Computed values

HfPt$_{2}$Ni in P4/mmm by AM05 → volume of the unit cell (Z = 1) 58.62 Å³, volume per atom 14.66 Å³
Co$_{3}$Cu$_{3}$Sn$_{2}$ in Pmm2 by DFT (PBEsol) → volume of the unit cell 103.2 Å³, number of atoms in the cell 8
CsCl-type HfPt by DFT (PBE) → volume of the unit cell 37.08 Å³, number of atoms in the cell 2
VRu$_{4}$Ge$_{3}$ in I4/mmm by DFT (PBEsol) → volume of the unit cell (Z = 2) 213.7 Å³
Hf$_{4}$Rh$_{7}$Ge$_{6}$ in Im-3m by DFT (r2SCAN) → volume of the unit cell (34 atoms) 534.8 Å³
Nb$_2$TiWO$_8$ in #6 by DFT (PBEsol) → volume of the unit cell 134.3 Å³, number of atoms in the cell 12
Ta$_{3}$CdP$_{2}$S$_{2}$ in P-62m by DFT (r2SCAN) → volume of the unit cell 435.8 Å³, number of formula units Z 3, volume per atom 18.16 Å³
Zr3Zn in I4/mmm by r²SCAN+SOC → volume of the unit cell 164.5 Å³, number of formula units Z 2